First-principles data

formula  symmetry  system  theory  remark  result
9R-BaGeO3  -  -  DFT-r2SCAN  -  hole conductivity effective mass (directional harmonic mean) 1.843 m₀; VRH shear modulus G 74.32 GPa; Hill-averaged Young's modulus 186.7 GPa; elastic constant C11 233.8 GPa; elastic constant C12 79.35 GPa; elastic constant C13 49.91 GPa
Ni3 S4  Fd-3m  -  LAK  -  Ni spin moment 1.33 Bohr magnetons
Ag6 Bi1 Cl12  R-3  -  r2SCAN+rVV10  -  minimum Ag–Cl interatomic distance 2.53 angstrom; minimum Bi–Cl interatomic distance 2.68 angstrom
N3 P1 V1  Amm2  -  DFT-r2SCAN  -  minimum P–N interatomic distance 1.61 angstrom; minimum V–N interatomic distance 1.93 angstrom
RbNp2SbS8  Cm  -  r2SCAN+rVV10  -  convex hull distance ΔE_hull 0.0 meV atom⁻¹; cohesive energy 4.43 eV/atom; ρ 5.10 g/cm3; E_form (SOC) -1.242 eV/atom
Ge1 S7 Sb4  P21/m  Ge-site Ni, in the growth that favours it most  r2SCAN+rVV10 with HSE06 band edges  further charges may be stable  formation energy ΔEf with the Fermi level at the center of the bandgap 0.91 eV
Ag4 P3 Se4  P-1  -  r2SCAN shifted to the HSE06 gap  -  calculated excess of the optical onset over the energy gap 0.20 eV; direct absorption onset at α = 10 μm⁻¹ 2.66 eV; direct-transition absorption coefficient α(589 nm) 1.2 per μm; ideal solar cell efficiency for a 0.5 μm thick absorber with direct absorption only 18.3 %
P2 Sr1 Zn2  I4/mmm  -  SCAN  -  formation energy -0.71 eV/atom
L12 Ni3Pt  Pm-3m  dilute limit of Rh doping  DFT-r2SCAN  it replaces Pt; with a chemical potential of -0.36 eV for the replaced atom  impurity solution energy relative to its pure element -0.03 eV
V4FeRu3  Pmmm  -  DFT-r2SCAN  -  stiffness coefficient c11 363 GPa; stiffness coefficient c12 168 GPa; stiffness coefficient c13 173 GPa; stiffness coefficient c22 339 GPa; stiffness coefficient c23 158 GPa; stiffness coefficient c33 339 GPa
Cd(H2PO4)2·2H2O  P21/c  -  r2SCAN+rVV10  -  electron affinity of the monolayer 1.78 eV; monolayer thickness t (top to bottom atomic plane) 5.24 angstrom; repeat distance per layer in the bulk 4.31 angstrom; distance of closest approach between atoms of different layers 1.63 angstrom
Ag3 S8 Sc3 Ti1  R-3m  -  r2SCAN + SOC  -  hole-band spin splitting 0.00 meV; k-linear spin-splitting coefficient of the valence band 0.00 eV Å; conduction-band spin splitting 0.00 meV; spin-splitting coefficient αCB 0.00 eV Å